Computed values

DFT-LDA predicts that HgBr (I4/mmm) has a unit cell volume (8 atoms) of 222.6 Å³.

EAM (force field) gives Ni₅Al₂ (R3̄m) a unit cell volume (hexagonal axes, Z = 3) of 261.1 Å³ and a volume per atom of 12.43 Å³.

SCAN predicts that rock-salt TaC has a unit cell volume (8 atoms) of 87.90 Å³ and a volume per atom of 10.99 Å³.

DFT-LDA gives Cr4CN3 (Cmmm) a unit cell volume of 129.5 Å³ and a number of atoms in the cell of 16.

PET-MAD-S 1.6 (machine-learned potential) gives ordered Ba₀.₇₅Sr₀.₂₅AuSn (C2/m) a unit cell volume of 743.5 Å³ and a number of atoms in the cell of 24.

r2SCAN meta-GGA predicts that orthorhombic BaCl₂ (Pnma) has a unit cell volume (12 atoms) of 355.7 Å³.

r2SCAN meta-GGA gives Tm₂S₃ (R3̄c) a unit cell volume (hexagonal axes) of 724.2 Å³, a number of formula units Z of 6 and a volume per atom of 24.14 Å³.

revPBE gives ZrGeSi4N8 (Pm) a unit cell volume (Z = 1) of 171.9 Å³ and a volume per atom of 12.28 Å³.